YRuO4 [P2_1/c] | DFT (r2SCAN) (remark: elastically unstable) | stiffness coefficient c11 228 GPa | stiffness coefficient c12 116 GPa | stiffness coefficient c13 101 GPa | stiffness coefficient c22 317 GPa | stiffness coefficient c23 120 GPa | stiffness coefficient c33 336 GPa
CrPdP [P-62m] | DFT (r2SCAN) | stiffness coefficient c11 224 GPa | stiffness coefficient c12 132 GPa | stiffness coefficient c13 114 GPa | stiffness coefficient c33 198 GPa | stiffness coefficient c44 72.3 GPa
BiTa3(PO4)6 [R3] | DFT (r2SCAN) | stiffness coefficient c15 -1.4 GPa
MnNiAu [Cmcm] | DFT (r2SCAN) | stiffness coefficient c11 197 GPa | stiffness coefficient c12 120 GPa | stiffness coefficient c13 120 GPa | stiffness coefficient c22 197 GPa | stiffness coefficient c23 118 GPa | stiffness coefficient c33 213 GPa
La3NiGa [C2/m] | DFT (r2SCAN) | stiffness coefficient c44 8.2 GPa | stiffness coefficient c55 16.2 GPa | stiffness coefficient c66 14.1 GPa | stiffness coefficient c15 -2.5 GPa | stiffness coefficient c25 1.6 GPa | stiffness coefficient c35 6.8 GPa
ZnNi2AsO6 [P1] | r2SCAN+U | stiffness coefficient c44 61.8 GPa | stiffness coefficient c55 50.0 GPa | stiffness coefficient c66 97.4 GPa | stiffness coefficient c14 8.8 GPa | stiffness coefficient c15 1.7 GPa | stiffness coefficient c16 -8.8 GPa
Mg2Si [P4/nmm] | DFT (r2SCAN) | stiffness coefficient c11 92.7 GPa | stiffness coefficient c12 33.2 GPa | stiffness coefficient c13 31.4 GPa | stiffness coefficient c33 142 GPa | stiffness coefficient c44 37.5 GPa | stiffness coefficient c66 20.0 GPa
MgCo2(PO4)2 [P21/c] | r2SCAN+U | stiffness coefficient c11 209 GPa | stiffness coefficient c12 78.0 GPa | stiffness coefficient c13 72.2 GPa | stiffness coefficient c22 133 GPa | stiffness coefficient c23 40.2 GPa | stiffness coefficient c33 114 GPa
Sc2TiAs3 [I4/mmm] | DFT (r2SCAN) | stiffness coefficient c11 180 GPa | stiffness coefficient c12 80.2 GPa | stiffness coefficient c13 34.9 GPa | stiffness coefficient c33 235 GPa | stiffness coefficient c44 50.9 GPa | stiffness coefficient c66 95.5 GPa
HgZnS2 [I-42d] | DFT (r2SCAN) | stiffness coefficient c11 88.1 GPa | stiffness coefficient c12 59.7 GPa | stiffness coefficient c13 58.6 GPa | stiffness coefficient c33 83.5 GPa | stiffness coefficient c44 33.8 GPa | stiffness coefficient c66 34.8 GPa
CaYPt2In4 [Amm2] | DFT (r2SCAN) | stiffness coefficient c11 111 GPa | stiffness coefficient c12 85.7 GPa | stiffness coefficient c13 61.6 GPa | stiffness coefficient c22 141 GPa | stiffness coefficient c23 60.7 GPa | stiffness coefficient c33 133 GPa
MgMnTe4 [P2_1/c] | r2SCAN+rVV10 | stiffness coefficient c44 28.4 GPa | stiffness coefficient c55 27.8 GPa | stiffness coefficient c66 27.7 GPa | stiffness coefficient c15 -0.8 GPa | stiffness coefficient c25 0.8 GPa | stiffness coefficient c35 0.2 GPa
PtCuAl2 [Fm-3m] | DFT (r2SCAN) | stiffness coefficient c11 188 GPa | stiffness coefficient c12 166 GPa | stiffness coefficient c44 103 GPa
MgAg4Al [Amm2] | DFT (r2SCAN) | stiffness coefficient c11 115 GPa | stiffness coefficient c12 90.7 GPa | stiffness coefficient c13 79.1 GPa | stiffness coefficient c22 98.4 GPa | stiffness coefficient c23 89.1 GPa | stiffness coefficient c33 114 GPa
La4Mn3TiO12 [P-1] | r2SCAN+U | stiffness coefficient c44 86.1 GPa | stiffness coefficient c55 86.1 GPa | stiffness coefficient c66 67.0 GPa | stiffness coefficient c14 4.2 GPa | stiffness coefficient c15 2.4 GPa | stiffness coefficient c16 -3.0 GPa
Ti2VSe4 [C2/m] | DFT (r2SCAN) | stiffness coefficient c11 123 GPa | stiffness coefficient c12 36.6 GPa | stiffness coefficient c13 34.7 GPa | stiffness coefficient c22 129 GPa | stiffness coefficient c23 38.2 GPa | stiffness coefficient c33 136 GPa
Ba2Cu2US5 [C2/m] | DFT (r2SCAN) | stiffness coefficient c46 4.0 GPa
LaYMn2Si2C [Cm] | DFT (r2SCAN) | stiffness coefficient c44 88.0 GPa | stiffness coefficient c55 66.7 GPa | stiffness coefficient c66 66.1 GPa | stiffness coefficient c15 12.5 GPa | stiffness coefficient c25 -1.2 GPa | stiffness coefficient c35 -21.0 GPa
clinopyroxene SrCoGe2O6 | r2SCAN+U | stiffness coefficient c44 49.9 GPa | stiffness coefficient c55 49.9 GPa | stiffness coefficient c66 58.4 GPa | stiffness coefficient c15 11.1 GPa | stiffness coefficient c25 6.0 GPa | stiffness coefficient c35 6.8 GPa
CaLaMg2 [Fm-3m] | DFT (r2SCAN) | stiffness coefficient c11 43.3 GPa | stiffness coefficient c12 24.7 GPa | stiffness coefficient c44 30.9 GPa
Sc3Si5 [Fdd2] | DFT (r2SCAN) | stiffness coefficient c44 74.5 GPa | stiffness coefficient c55 76.1 GPa | stiffness coefficient c66 51.8 GPa
Y2AgAu4Al3 [P-4m2] | DFT (r2SCAN) (remark: elastically unstable) | stiffness coefficient c11 105 GPa | stiffness coefficient c12 110 GPa | stiffness coefficient c13 103 GPa | stiffness coefficient c33 137 GPa | stiffness coefficient c44 24.4 GPa | stiffness coefficient c66 28.9 GPa
KLaGeS4 [P2_1] | r2SCAN+rVV10 | stiffness coefficient c46 -0.5 GPa
Cr3Ni3Rh2 [Immm] | DFT (r2SCAN) | stiffness coefficient c11 277 GPa | stiffness coefficient c12 139 GPa | stiffness coefficient c13 134 GPa | stiffness coefficient c22 302 GPa | stiffness coefficient c23 141 GPa | stiffness coefficient c33 233 GPa
Co3In2O8 [C2/m] | r2SCAN+U | stiffness coefficient c44 90.1 GPa | stiffness coefficient c55 78.8 GPa | stiffness coefficient c66 42.6 GPa | stiffness coefficient c15 10.9 GPa | stiffness coefficient c25 1.2 GPa | stiffness coefficient c35 -25.9 GPa
CaCO3·6H2O [C2/c] | r2SCAN+rVV10 | stiffness coefficient c46 -0.1 GPa
SrCuCrSe3 [P2_1/m] | DFT (r2SCAN) | stiffness coefficient c46 -1.0 GPa
SrRhZn2 [Cmcm] | DFT (r2SCAN) | stiffness coefficient c44 16.3 GPa | stiffness coefficient c55 35.4 GPa | stiffness coefficient c66 17.1 GPa
Fe3Ni4 [I4/mmm] | DFT (r2SCAN) (remark: elastically unstable) | stiffness coefficient c11 172 GPa | stiffness coefficient c12 258 GPa | stiffness coefficient c13 175 GPa | stiffness coefficient c33 209 GPa | stiffness coefficient c44 129 GPa | stiffness coefficient c66 153 GPa
TmFe4Si2 [Pnnm] | DFT (r2SCAN) | stiffness coefficient c44 61.2 GPa | stiffness coefficient c55 118 GPa | stiffness coefficient c66 92.9 GPa
Ti5Ge3 [I4/mcm] | DFT (r2SCAN) | stiffness coefficient c11 280 GPa | stiffness coefficient c12 60.4 GPa | stiffness coefficient c13 87.2 GPa | stiffness coefficient c33 183 GPa | stiffness coefficient c44 84.1 GPa | stiffness coefficient c66 87.5 GPa
ZnSnP4O12 [C2/c] | DFT (r2SCAN) | stiffness coefficient c11 101 GPa | stiffness coefficient c12 38.5 GPa | stiffness coefficient c13 45.0 GPa | stiffness coefficient c22 102 GPa | stiffness coefficient c23 32.4 GPa | stiffness coefficient c33 43.2 GPa